At the PET-OMAD-S (machine-learned potential) level, Sr2Li2HfSe5 [C2/m] shows a unit cell volume of 473.5 Å³, a number of formula units Z of 2 and a volume per atom of 23.67 Å³.

At the r2SCAN meta-GGA level, Al2GaInSb4 [Cm] shows a unit cell volume of 491.3 Å³ and a number of formula units Z of 2.

At the r2SCAN meta-GGA level, PtPd2Nb [I4/mmm] shows a unit-cell volume (Z = 2) of 123.3 Å³.

At the r2SCAN meta-GGA level, ReW8 [I4/mmm] shows a unit-cell volume of 284.1 Å³, a number of atoms in the cell of 18 and a volume per atom of 15.79 Å³.

At the DFT (PBEsol) level, Ta2NbVO10 [Pm] shows a unit cell volume of 164.6 Å³, a number of formula units Z of 1 and a volume per atom of 11.76 Å³.

At the DFT-LDA level, Ca2CrMoO8 [I-4m2] shows a unit cell volume of 323.8 Å³ and a number of atoms in the cell of 24.

According to r2SCAN meta-GGA, Mo2ZrHfO8 [C222] has a conventional cell volume of 324.9 Å³ and a number of formula units Z of 2.

At the DFT (PBEsol) level, SnGe4Se2Te3 [Cm] shows a unit cell volume of 505.1 Å³, a number of formula units Z of 2 and a volume per atom of 25.25 Å³.

According to DFT (PBEsol), ZnMnBa2O2SeS [P3m1] has a cell volume V of 350.2 Å³ and a number of formula units Z of 2.

According to DFT (PBEsol), Ni2PdPtSi2 [P4mm] has a cell volume V of 74.81 Å³ and a number of formula units Z of 1.

According to vdW-DF2, MgAs2O6 [P-31m] has a conventional cell volume of 97.22 Å³ and a number of formula units Z of 1.

At the DFT-LDA level, AgCo2Sb4 [R-3m] shows a conventional cell volume (hexagonal axes, 21 atoms) of 402.9 Å³ and a volume per atom of 19.19 Å³.

At the DFT (PBEsol) level, AcAu2 [I41/amd] shows a cell volume (12 atoms) of 313.7 Å³ and a volume per atom of 26.14 Å³.

According to r2SCAN meta-GGA, AlAgTeSe [I212121] has a conventional cell volume (16 atoms) of 439.1 Å³.

According to r2SCAN meta-GGA, ZrHf4N5 [R3m] has a cell volume V (hexagonal axes) of 351.6 Å³ and a number of formula units Z of 3.

At the r2SCAN meta-GGA level, dhcp FeH [P63/mmc] shows a unit cell volume of 54.80 Å³ and a number of formula units Z of 4.